First-principles data

With r2SCAN0, we obtain for CsCaAlF6 [F-43m] a net spin moment of 0.0 μB per atom.
With PBE, we obtain for Mn2AlO4 [Imma] an average volume per atom of 11 Å3/atom.
With PBEsol, we obtain for DyGeBO5 [P3_1] a ρ of 6.16 g/cm^3.
With r2SCAN+rVV10, we obtain for LiGa2BrCl6 [Cc] a ρ of 2.55 g/cm^3 and an atomization energy per atom of 3.17 eV/atom.
With r2SCAN, we obtain for LuAgGa [P-62m] a net spin moment of 0.0 μB per atom.
Calculations on a two-dimensional crystal of In3AlGa2Se6 with PBE (remark: doubtful) yield an E_vac − E_VBM of 6.1 eV.
Calculations on the (0001) Cu3Sn surface [P6_3/mmc] (8.6 Å thick film) with PBEsol yield an electronic density of states near the Fermi level (within about 0.2 eV) of 0.283 states/eV per atom.
Calculations on SrNi2As2 [I4/mmm] with a learned potential, at 300 K with vibrations, on a structure that the potential relaxed and DFT didn't yield a V(300 K) from an ML potential including phonons of 17.78 Å3/atom.
With r2SCAN+rVV10, we obtain for anti-K2NiF4-type Ca4P2O (remark: without LO-TO splitting) a highest optical phonon frequency at Γ of 471 cm^-1.
Calculations on BiPtSe [P2_13] with PBEsol yield an average volume per atom of 22 Å3/atom.
Calculations on a sheet of WSSe (two layers, turned 180°, S over W) with LDA yield an interlayer binding energy E_b of the two sheets of 0.213 J/m^2.
Calculations on ScSbTe [P4/nmm] with r2SCAN+rVV10 yield a theoretical band gap E_g of 0.0 eV.
With r2SCAN+rVV10, we obtain for Ca2GaH2 [I4/mmm] a ρ of 2.84 g/cm^3, an E_hull (compound itself excluded from the hull) of 99 meV/atom, an atomization energy per atom of 2.97 eV/atom and an electronic DOS g(E_F) of 0.21 per eV per atom.
With r2SCAN+rVV10, we obtain for Mg(NH2)Br [C222_1] a ρ of 2.27 g/cm^3, an E_hull (compound itself excluded from the hull) of -10 meV/atom and an atomization energy per atom of 3.51 eV/atom.
With PW91, we obtain for the (101) WMoSi4 surface [P4/mmm] (11.9 Å thick film) a vacuum work function of 5.0 eV.
Calculations on a two-dimensional crystal of YCI [C2/m] (2-layer) with LDA yield a cleavage energy of 0.1 J/m^2.
Calculations on TlNbCl6 [C2/c] with r2SCAN+rVV10 yield an average volume per atom of 26 Å3/atom.
Calculations on AgHgAsTe3 [Cc] (temperature: 300, doping: 20) with r2SCAN yield a conductivity effective mass at an electron concentration of 10²⁰ cm⁻³ and 300 K of 0.45 m0, a Fermi surface complexity factor at 300 K for an electron concentration of 10²⁰ cm⁻³ of 3.8, a maximum n-type power factor along the best axis at 300 K (τ = 10 fs) of 18.1 μW/(cm K²), an inertial (conductivity) effective mass at 300 K with 10²⁰ holes/cm³ of 0.63 m0, a Fermi surface complexity factor at 300 K for a hole concentration of 10²⁰ cm⁻³ of 2.1 and a peak thermoelectric power factor (PF) for holes along the most favourable axis at 300 K with a constant relaxation time of 10 fs of 12.6 μW/(cm K²).
With r2SCAN, we obtain for CuRu3Al2 [P-3m1] a lowest zone-center optical phonon frequency (negative if imaginary) of 134.7 cm^-1.
With HSE06, we obtain for NaLi2AgSe2 [Ibam] an average volume per atom of 22 Å3/atom.
Calculations on CsBaCl3 [Pnma] with r2SCAN+rVV10 yield an average volume per atom of 34 Å3/atom.
With PBE, we obtain for K5Te3 [I4/m] a ρ of 3.08 g/cm^3, an E_hull (compound itself excluded from the hull) of 14 meV/atom and an atomization energy per atom of 2.42 eV/atom.
With PBE+D3(BJ), we obtain for a two-dimensional crystal of HfTeS2 [P2_1/m] (1-layer) a cleavage energy of 0.5 J/m^2.
Calculations on AlZrC2 [R-3m] with r2SCAN yield a basal-plane ρ_e-ph at 300 K of 20.28 micro-ohm cm, a phonon-limited resistivity along the c axis at 300 K of 25.14 micro-ohm cm, an electron-phonon mass enhancement parameter λ of 0.684 and an electronic MFP λ_e (T = 300 K) of 4.173 nm.